DFT-r2SCAN run on potassium aluminum phosphide (KAlP) [C2/m] finished: electron DOS effective mass = 0.96 mₑ, conduction-band effective DOS at 300 K = 2.4e+19 cm^-3, energy difference between the first and second conduction bands = 0.97 eV, mh* = 0.52 mₑ, hole density-of-states effective mass = 1.0 mₑ, effective density of states at the valence band edge at 300 K = 2.7e+19 cm^-3
r2SCAN+rVV10 run on KCuPuBr5 [C2/c] finished: electron DOS effective mass = 11 mₑ, conduction-band effective DOS at 300 K = 8.5e+20 cm^-3, spacing of the two lowest conduction bands in the spin channel of the CBM = 0.00 eV, exchange splitting between the conduction band minima of the two spin channels = 1.71 eV, mh* = 7.2 mₑ, hole density-of-states effective mass = 5.1 mₑ
DFT-r2SCAN run on strontium scandium iridium oxide (Sr3ScIrO6) [R-3c] finished: electron DOS effective mass = 3.6 mₑ, conduction-band effective DOS at 300 K = 1.7e+20 cm^-3, energy difference between the first and second conduction bands = 0.22 eV, mh* = 2.2 mₑ, hole density-of-states effective mass = 2.5 mₑ, effective density of states at the valence band edge at 300 K = 1e+20 cm^-3
DFT-r2SCAN run on BaSr3Sn4O12 [Pm] finished: electron DOS effective mass = 0.33 mₑ, conduction-band effective DOS at 300 K = 4.7e+18 cm^-3, energy difference between the first and second conduction bands = 3.05 eV, mh* = 2.2 mₑ, hole density-of-states effective mass = 4.0 mₑ, effective density of states at the valence band edge at 300 K = 2e+20 cm^-3
DFT-r2SCAN run on TlTiWO5F [Ima2] finished: electron DOS effective mass = 2.4 mₑ, conduction-band effective DOS at 300 K = 9.3e+19 cm^-3, energy difference between the first and second conduction bands = 0.05 eV, mh* = 3.6 mₑ, hole density-of-states effective mass = 14 mₑ, effective density of states at the valence band edge at 300 K = 1.3e+21 cm^-3
r2SCAN+rVV10 run on PdSiTe3 [C2/m] finished: electron DOS effective mass = 0.65 mₑ, conduction-band effective DOS at 300 K = 1.3e+19 cm^-3, energy difference between the first and second conduction bands = 0.14 eV, mh* = 0.95 mₑ, hole density-of-states effective mass = 1.4 mₑ, effective density of states at the valence band edge at 300 K = 4.2e+19 cm^-3
DFT-r2SCAN run on thallium mercury vanadium oxide (TlHgVO5) [C2/c] finished: electron DOS effective mass = 0.84 mₑ, conduction-band effective DOS at 300 K = 1.9e+19 cm^-3, energy difference between the first and second conduction bands = 1.11 eV, mh* = 1.7 mₑ, hole density-of-states effective mass = 1.8 mₑ, effective density of states at the valence band edge at 300 K = 6.2e+19 cm^-3
r2SCAN+rVV10 run on Na3Bi2PuTe6 [C2/m] finished: electron DOS effective mass = 9.7 mₑ, conduction-band effective DOS at 300 K = 7.5e+20 cm^-3, spacing of the two lowest conduction bands in the spin channel of the CBM = 0.00 eV, exchange splitting between the conduction band minima of the two spin channels = 0.81 eV, mh* = 9.3 mₑ, hole density-of-states effective mass = 4.6 mₑ
DFT-r2SCAN run on CuCo4GaS8 [F-43m] finished: electron DOS effective mass = 4.2 mₑ, conduction-band effective DOS at 300 K = 2.2e+20 cm^-3, energy difference between the first and second conduction bands = 0.00 eV, mh* = 4.0 mₑ, hole density-of-states effective mass = 17 mₑ, effective density of states at the valence band edge at 300 K = 1.8e+21 cm^-3
r2SCAN+U run on lithium titanium vanadium oxide (Li2TiV2O6) [P-1] finished: electron DOS effective mass = 2.8 mₑ, conduction-band effective DOS at 300 K = 1.1e+20 cm^-3, spacing of the two lowest conduction bands in the spin channel of the CBM = 0.17 eV, mh* = 6.3 mₑ, hole density-of-states effective mass = 8.3 mₑ, effective density of states at the valence band edge at 300 K = 6e+20 cm^-3
DFT-r2SCAN run on calcium cobalt nitride (CaCoN3) [C2/m] finished: electron DOS effective mass = 9.1 mₑ, conduction-band effective DOS at 300 K = 6.9e+20 cm^-3, spacing of the two lowest conduction bands in the spin channel of the CBM = 0.00 eV, mh* = 1.2 mₑ, hole density-of-states effective mass = 2.9 mₑ, effective density of states at the valence band edge at 300 K = 1.3e+20 cm^-3
DFT-r2SCAN run on sodium niobium fluoride (Na5Nb2F13) [C2/m] finished: electron DOS effective mass = 20 mₑ, conduction-band effective DOS at 300 K = 2.3e+21 cm^-3, spacing of the two lowest conduction bands in the spin channel of the CBM = 0.00 eV, hole density-of-states effective mass = 27 mₑ, effective density of states at the valence band edge at 300 K = 3.5e+21 cm^-3, valence-band separation Ev1 − Ev2 within the VBM spin channel = 0.00 eV
DFT-r2SCAN run on Ra2CaCu2HgO6 [P4/mmm] finished: electron DOS effective mass = 2.1 mₑ, conduction-band effective DOS at 300 K = 7.7e+19 cm^-3, spacing of the two lowest conduction bands in the spin channel of the CBM = 0.00 eV, mh* = 0.48 mₑ, hole density-of-states effective mass = 2.7 mₑ, effective density of states at the valence band edge at 300 K = 1.1e+20 cm^-3
r2SCAN+rVV10 run on cesium sodium magnesium bromide (Cs3Na3MgBr8) [R-3m] finished: electron DOS effective mass = 0.42 mₑ, conduction-band effective DOS at 300 K = 6.8e+18 cm^-3, energy difference between the first and second conduction bands = 0.51 eV, mh* = 5.7 mₑ, hole density-of-states effective mass = 8.9 mₑ, effective density of states at the valence band edge at 300 K = 6.7e+20 cm^-3
DFT-r2SCAN run on Na3HO [P2_1/m] finished: electron DOS effective mass = 1.0 mₑ, conduction-band effective DOS at 300 K = 2.6e+19 cm^-3, energy difference between the first and second conduction bands = 1.21 eV, mh* = 2.3 mₑ, hole density-of-states effective mass = 11 mₑ, effective density of states at the valence band edge at 300 K = 8.8e+20 cm^-3
DFT-r2SCAN run on Ag3PS4 [P-43n] finished: electron DOS effective mass = 0.24 mₑ, conduction-band effective DOS at 300 K = 2.9e+18 cm^-3, energy difference between the first and second conduction bands = 0.45 eV, mh* = 0.88 mₑ, hole density-of-states effective mass = 2.8 mₑ, effective density of states at the valence band edge at 300 K = 1.2e+20 cm^-3